Within r2SCAN+rVV10, HfSnS3 (hafnium tin sulfide) [Pnma, orthorhombic] is found to have a heat capacity Cv at 50 K of 36.5 J/(mol K), a heat capacity Cv at 100 K of 70.5 J/(mol K), a heat capacity Cv at 200 K of 104.0 J/(mol K), a heat capacity Cv at 298 K of 114.5 J/(mol K), a heat capacity Cv at 600 K of 122.0 J/(mol K) and a heat capacity Cv at 1000 K of 123.5 J/(mol K).
ZrGe2N4 [Pm] was studied in PET-MAD, harmonic, on a structure that the potential relaxed and DFT didn't, where its upper edge divided by lower edge of the lowest-frequency gap in the phonon spectrum computed with a machine-learning force field (1 without a gap) equals 1, its ZPE (MLIP) equals 80.5 meV per atom and its vibrational entropy at 298 K from a machine-learning potential equals 112.7 J/(mol K).
Within DFT (PBEsol), ordered In0.5Al0.5N [Pmm2, orthorhombic] is found to have a minimum optical phonon frequency ω_min at the Γ point (imaginary modes negative) of 79.19 cm⁻¹, a coefficient of linear expansion at 300 K averaged over the three principal axes of 3.142 ppm/°C, a thermodynamic Grüneisen parameter γth at 300 K of 0.682, a heat capacity at constant pressure (300 K) of 35.38 J/(mol K) and a S at 298.15 K of 34.72 J/(mol K).
LaScAl intermetallic [P4/nmm, tetragonal] was studied in r2SCAN meta-GGA, where its energy above hull (E_hull) equals 82 meV per atom, its cohesive energy (E_coh) equals 4.12 eV atom⁻¹, its total DOS at the Fermi energy equals 0.74 per eV per atom, its Sommerfeld parameter γ from the bare DOS at EF equals 5.25 mJ/(mol K²) and its D_calc equals 4.39 g/cc.
Within r2SCAN meta-GGA, Cs2CaF4 [I4/mmm] is found to have a vibrational entropy at 50 K of 41.3 J/(mol K), a vibrational entropy at 100 K of 104.3 J/(mol K), a vibrational entropy at 200 K of 196.7 J/(mol K), a vibrational entropy at 298 K of 259.0 J/(mol K), a vibrational entropy at 600 K of 376.6 J/(mol K) and a vibrational entropy at 1000 K of 464.8 J/(mol K).
TaNbSn intermetallic [I4mm, tetragonal] was studied in PBEsol+DMFT, where its γ equals 3.597 mJ/(mol K²).
orthorhombic palladium disulfide (PdS2) was studied in r2SCAN+rVV10, where its vibrational entropy at 50 K equals 8.7 J/(mol K), its vibrational entropy at 100 K equals 25.2 J/(mol K), its vibrational entropy at 200 K equals 56.7 J/(mol K), its vibrational entropy at 298 K equals 81.3 J/(mol K), its vibrational entropy at 600 K equals 129.9 J/(mol K) and its vibrational entropy at 1000 K equals 167.1 J/(mol K). Experiment gives it a standard entropy of 19 cal/(mol K) (298 K).
amorphous CoNiB (atomic ratio Co:Ni:B = 62:5:33) was studied in r2SCAN meta-GGA (remark: a learned potential made the glass), where its vibrational entropy at 300 K equals 2.65 k_B per atom and its zero-point energy equals 57.2 meV per atom.
Y2Cu3Zn4Al [P-4m2] was studied in r2SCAN meta-GGA, where its energy above hull (E_hull) equals 77 meV per atom, its cohesive energy (E_coh) equals 3.26 eV atom⁻¹, its total DOS at the Fermi energy equals 0.50 per eV per atom, its Sommerfeld parameter γ from the bare DOS at EF equals 11.8 mJ/(mol K²) and its D_calc equals 6.42 g/cc.
Within PBEsol+DMFT, Nb2SiSTe [P3m1] is found to have a γ of 3.900 mJ/(mol K²).
Within r2SCAN, quasi-harmonic to first order, at constant pressure, with the electrons' part, if any, LaNi2P2 (lanthanum nickel phosphide) [P4/nmm, tetragonal] is found to have a r2SCAN isobaric heat capacity at 300 K of 119.5 J/(mol K).
Within PBEsol+DMFT, SrRuO3 (SRO) [I4/mcm, tetragonal] is found to have a γ of 39.160 mJ/(mol K²). Experiment gives SrRuO3 (Pnma) a Sommerfeld coefficient of 33 mJ/(mol K²).
Within r2SCAN meta-GGA, Pd4TlSb2As [Imm2] is found to have an energy above hull (E_hull) of 12 meV per atom, a cohesive energy (E_coh) of 3.68 eV atom⁻¹, a total DOS at the Fermi energy of 0.39 per eV per atom, a Sommerfeld parameter γ from the bare DOS at EF of 7.28 mJ/(mol K²), a D_calc of 9.92 g/cc and a formation enthalpy with spin-orbit coupling of -0.367 eV atom⁻¹.
NiPt2Zn intermetallic [Pmmm, orthorhombic] was studied in r2SCAN meta-GGA, where its energy above hull (E_hull) equals 22 meV per atom, its cohesive energy (E_coh) equals 4.73 eV atom⁻¹, its total DOS at the Fermi energy equals 0.41 per eV per atom, its Sommerfeld parameter γ from the bare DOS at EF equals 3.88 mJ/(mol K²), its D_calc equals 15.6 g/cc and its formation enthalpy with spin-orbit coupling equals -0.340 eV atom⁻¹.
IrPTe [Pbca] was studied in r2SCAN meta-GGA, where its heat capacity Cv at 50 K equals 14.7 J/(mol K), its heat capacity Cv at 100 K equals 38.1 J/(mol K), its heat capacity Cv at 200 K equals 59.7 J/(mol K), its heat capacity Cv at 298 K equals 67.2 J/(mol K), its heat capacity Cv at 600 K equals 72.6 J/(mol K) and its heat capacity Cv at 1000 K equals 74.1 J/(mol K).
Within r2SCAN meta-GGA, PtCu3Zn4 intermetallic [Pmma, orthorhombic] is found to have an energy above hull (E_hull) of 21 meV per atom, a cohesive energy (E_coh) of 3.14 eV atom⁻¹, a total DOS at the Fermi energy of 0.28 per eV per atom, a Sommerfeld parameter γ from the bare DOS at EF of 5.28 mJ/(mol K²), a D_calc of 10.35 g/cc and a formation enthalpy with spin-orbit coupling of -0.229 eV atom⁻¹.